Simulation summary

trigonal Ag3Zn7Ga (P3m1) / r²SCAN / states at the Fermi level: 0.26 per eV per atom
Ag6Au3In2 (C2/m) / r²SCAN / states at the Fermi level: 0.27 per eV per atom
monoclinic Ca2Ag3In2 (C2/m) / r²SCAN / states at the Fermi level: 0.51 per eV per atom
TaPt4Zn3 (P4/mmm) / r²SCAN / states at the Fermi level: 0.29 per eV per atom
ThCr4Al8 (I4/mmm) / r²SCAN / states at the Fermi level: 0.36 per eV per atom
monoclinic ordered RuTe1.5Se0.5 (Pm) / r2SCAN+rVV10 / states at the Fermi level: 0.24 per eV per atom
orthorhombic LiPb2SbS4 (Imma) / r²SCAN / states at the Fermi level: 0.003 per eV per atom
tetragonal YbPd2SiP (I4mm) / r²SCAN / states at the Fermi level: 0.63 per eV per atom
monoclinic Mo2Mn4Zn3C3 (C2/c) / r²SCAN / states at the Fermi level: 0.14 per eV per atom
monoclinic Ba2Au6GeSb (C2/m) / r²SCAN / states at the Fermi level: 0.35 per eV per atom
orthorhombic Hf5TaFe6 (Cmmm) / r²SCAN / states at the Fermi level: 0.34 per eV per atom
orthorhombic MnPd3Ge2 (Pnma) / r²SCAN / states at the Fermi level: 0.29 per eV per atom
TiSiAs (P4/nmm) / r²SCAN / states at the Fermi level: 0.35 per eV per atom
orthorhombic DyCoSi (Pnma) / r²SCAN / states at the Fermi level: 0.65 per eV per atom
tetragonal CaPt4Si2 (P4_2/mnm) / r²SCAN / states at the Fermi level: 0.43 per eV per atom
tetragonal NbRh2Pt (P4/mmm) / r²SCAN / states at the Fermi level: 0.72 per eV per atom